According to DFT-PBEsol, Zn3Hg3Se4Te2 in Cm, no. 8 has a min. optical phonon freq. at Γ (imag. as negative) of 19.79 cm⁻¹.

According to r2SCAN+rVV10, GaPtBa2 in R3m, no. 160 has a partial DOS of Ba 5d states at EF per eV and Ba atom of 0.80, a partial DOS of Pt 5d states at EF per eV and Pt atom of 0.29, a partial DOS of Ga 4s states at EF per eV and Ga atom of 0.063 and a partial DOS of Ga 4p states at EF per eV and Ga atom of 0.77.

At the DFT-HSE06 level, GaAs on Ge(001) with P incorporated on Ge sites at the interface (1.55×10¹⁴ per cm²) shows an energy of segregation from the germanium interior to the interface of -0.17 eV.

At the r2SCAN+U level, Mn2VSbO6 in P21/c (at 600 K) shows a size of cubic forces relative to harmonic forces in per cent for classical thermal motion of 22, a percent 4-phonon contribution to τ⁻¹ of heat-carrying phonons of 25 and a percentage of κ_lat carried by phonon coherences of 32.

At the DFT-r2SCAN level, Sc12Cs2Ge3S12 in C2/m, no. 12 shows a net magnetization of 0.0 μB/atom.

According to DFT-PBEsol, δ-AuSn in P63/mmc (+1.2% biaxial strain in the (0001) plane) has a DOS near EF (about ±0.2 eV) of 0.333 states/eV per atom, a Fermi velocity averaged over the Fermi surface of 11.44 10⁵ m/s, an energy difference ΔE with respect to the unstrained lattice of 3.187 meV per atom and a mean in-plane normal stress in the tension-positive convention of 1.845 GPa.

According to r2SCAN+rVV10, C12H12Cl4N2O4 in C2/c has a nearest-neighbour C–H distance of 1.09 Å, a nearest-neighbour C–O distance of 1.22 Å, a shortest C–C bond length of 1.34 Å, a nearest-neighbour C–N distance of 1.35 Å and a nearest-neighbour C–Cl distance of 1.73 Å.

According to PBEsol, with HSE06's band energies, argutite (GeO2) has a product of the electron mobility and the 3/2 power of the relative DOS effective mass of 58 cm²/(V s) and a μe ∥ c in a uniaxial crystal of 510 cm²/(V s).

According to r2SCAN+rVV10, SrMg2Br6 in P-31m has an n-type DOS effective mass of 0.30 m₀, an effective density of states in the conduction band at 300 K of 4.2e+18 cm^-3, an E_CB2 − E_CB1 of 1.01 eV, an effective mass of holes of 3.1 m₀, a valence band DOS mass of 10 m₀ and a 300 K effective density of valence-band states NV of 8.4e+20 cm^-3.

At the DFT-r2SCAN level, In2Pd9Sb in P4/mmm, no. 123 shows an unscreened Drude plasma energy of 3.58 eV, a minimum unscreened ħω_p over polarizations of 3.32 eV, a −ε1/ε2 at 633 nm of 0.32, a fraction of incident sunlight absorbed by an opaque specimen of 36 %, a visible light transmission (VLT) through a 10 nm film of 18 % and a width of the energy range where the principal components of Re ε differ in sign of 0.00 eV.

According to DFT-r2SCAN, gamma′-GaNi3(110) surface (terminated by half a plane of NiGa, with 2 Ni beneath) has an azimuthally averaged tensile surface stress of 1.7 N/m.

According to DFT-r2SCAN, Er2OS2 in P2_1/c, no. 14 (at 300 K) has a size of cubic forces relative to harmonic forces in per cent for classical thermal motion of 15, a percent 4-phonon contribution to τ⁻¹ of heat-carrying phonons of 5 and a percentage of κ_lat carried by phonon coherences of 6.

At the DFT-r2SCAN level, HgAl2Se4 in Fd-3m shows an avg. on-site spring constant k of Hg of 77 N/m, an avg. on-site spring constant k of Al of 108 N/m and an avg. on-site spring constant k of Se of 128 N/m.

According to r2SCAN with HSE06 band edges, an interstitial hydrogen atom in delafossite RhAgO2 (in the growth that favours it most) (remark: further charges may be stable) has a charge-state +1 formation energy (EF at the VB maximum) of 1.13 eV and a charge-state -1 formation energy (EF at the VB maximum) of 4.70 eV.

At the DFT (LDA) level, ScYAl2O6 in P-3m1 shows an E_f of -3.6 eV/atom.

At the DFT-r2SCAN level, the Mössbauer signal from 237Np nuclei in NpK2O2Br4 in C2/m, no. 12 shows a chemical isomer shift of neptunium with respect to NpAl2 of -40 mm/s.

At the DFT-r2SCAN level, Ni8Fe7Si8 in F-43m, no. 216 shows a shear modulus G of 57 GPa and a Young's modulus of 152 GPa.

At the DFT-HSE06 level, AuAgS4 in P2/c, no. 13 shows a high-frequency dielectric constant of 9.60, a refractive index (RI) of 3.10, a n_max − n_min of 1.059, an electronic zero-frequency reflectivity R(0) of 0.262 and an electronic polarizability volume of 22.2 Å³ per formula unit.

According to RPA+ on r2SCAN's orbitals, interstitial titanium (Ti_i) diffusion in monoclinic HfO2 (q = +2) (remark: If the spin changes on the way, to 2 unpaired electrons, the barrier in r2SCAN could be as low as 2.66 eV; If the spin changes on the way, to 2 unpaired electrons, the barrier in HSE06 could be as low as 2.61 eV; this method missed its lab check) has an activation energy for migration along [1 0 1] of 2.95 eV.

At the r2SCAN+rVV10 with HSE06 band edges level, silver on the tin site in SnAg2TeSe2 in Cmc2_1, no. 36 (in the growth that favours it most) (remark: further charges may be stable) shows a charge-state +1 formation energy (EF at the VB maximum) of 1.99 eV, a charge-state 0 formation energy (EF at the VB maximum) of 1.57 eV, a charge-state -2 formation energy (EF at the VB maximum) of 2.23 eV and a charge-state -3 formation energy (EF at the VB maximum) of 3.51 eV.

At the DFT-HSE06 level, ordered Mg0.5Hg0.5Te in Pmn2_1, no. 31 shows a length of lattice vector a of 4.620 Å, a b of 9.187 Å, a c-axis lattice parameter of 6.509 Å, a density of 5.772 g/cm^3, an average nearest-neighbor distance ⟨dNN⟩ of 2.809 Å and a minimum first-shell distance around Hg of 2.836 Å.

According to r2SCAN shifted to the HSE06 gap, Cu2VO7As in Cm, no. 8 has a threshold energy for direct absorption of 1 per micrometer of 3.63 eV, a computed absorption onset relative to the band gap of 0.00 eV, a threshold energy for direct absorption of 10 per micrometer of 3.95 eV, an absorption coefficient at 589 nm from direct transitions of 0.00 per μm and an ideal solar conversion efficiency of a 0.5 micron thick PV cell without phonon-assisted absorption of 0.8 %.

At the DFT-r2SCAN level, TcRbO3 in P-1, no. 2 shows a computed Eg^dir of 1.38 eV.

At the DFT-PBEsol level, HgAg2GeS4 in I-42m, no. 121 shows an E_f of -0.2 eV/atom.